Formula; Space group; System; Method; Remark; ΔE_f [eV per atom]
ordered Mg0.5Zn0.25Cd0.25O; C2/m, #12; -; hybrid DFT (HSE06); doubtful: it includes the strain energy of another functional's geometry; -1.99
Zr2Bi; I4/mmm, #139; -; DFT (r2SCAN); -; -0.42
V4Re; I4/m, #87; -; PET-OMat-S (machine-learned potential); -; -0.21
TiNbC; P-3m1; 4 + 4 superlattice; DFT (PBEsol); -; -0.61